Computed values

## ScNi6P4 (space group P-6m2)
rVV10 results
volume of the conventional unit cell: 135.8 Å³
number of formula units Z: 1

## TiPt6Si2 (space group #174)
DFT (r2SCAN) results
volume of the conventional unit cell (9 atoms): 135.0 Å³

## hcp magnesium (space group #194)
PET-OMat-S (machine-learned potential) results
volume of the conventional unit cell (2 atoms): 45.35 Å³
volume per atom: 22.67 Å³

## Zn4SSePoTe (space group I-4)
PET-MAD-S 1.6 (machine-learned potential) results
volume of the conventional unit cell (16 atoms): 406.1 Å³

## C22H10Cl4N2 (space group #2)
r2SCAN+rVV10 results
volume of the conventional unit cell: 448.2 Å³
number of formula units Z: 1
volume per atom: 11.80 Å³

## Os3RuMn (space group #63)
DFT (r2SCAN) results
volume of the conventional unit cell (20 atoms): 272.4 Å³

## B2NP (space group #160)
GFN1-xTB (tight binding) results
volume of the conventional unit cell (hexagonal axes, 12 atoms): 107.7 Å³

## Al2RhIr (space group #67)
r2SCAN+D3(BJ) results
volume of the conventional unit cell: 218.4 Å³
number of atoms in the cell: 16

## RbPbCuBr4 (space group P21/m)
r2SCAN+rVV10 results
volume of the conventional unit cell: 423.9 Å³
number of atoms in the cell: 14

## Al4RuLu2Ge2 (space group #139)
DFT (r2SCAN) results
volume of the conventional unit cell (18 atoms): 332.8 Å³

## PtS2 (platinum disulfide) (space group #186)
DFT (LDA) results
volume of the conventional unit cell: 107.1 Å³
number of formula units Z: 2
volume per atom: 17.85 Å³

## α-VIr (space group Cmmm)
DFT (r2SCAN) results
volume of the conventional unit cell (Z = 4): 108.8 Å³

## Sr2BaS3 (space group #71)
DFT (r2SCAN) results
volume of the conventional unit cell (12 atoms): 373.9 Å³
volume per atom: 31.15 Å³

## ordered PbTe0.5Se0.5 (space group #123)
PET-OMat-S (machine-learned potential) results
volume of the conventional unit cell (4 atoms): 131.5 Å³

## PtGdLiGe2 (space group #119)
hybrid DFT (HSE06) results
volume of the conventional unit cell: 178.7 Å³
number of formula units Z: 2

## Rh4Cr3V (space group #139)
DFT (r2SCAN) results
volume of the conventional unit cell: 217.6 Å³
number of formula units Z: 2